{"formula": "tetragonal LuTaO4", "sg": "I-4m2, No. 119", "case": "at the lattice parameters of ScTaO4", "xc": "DFT-LDA", "C11 [GPa]": 520.5, "C12 [GPa]": 140.9, "C13 [GPa]": 179.6, "C33 [GPa]": 237.4, "C44 [GPa]": -1.18}
{"formula": "cubic Ni3Ga", "sg": "Fm-3m, No. 225", "xc": "PET-OMat-S (machine-learned potential)", "remark": "doubtful: the cell is unstable against strain in DFT", "C11 [GPa]": 161.5, "C12 [GPa]": 189.4, "C44 [GPa]": 127.0}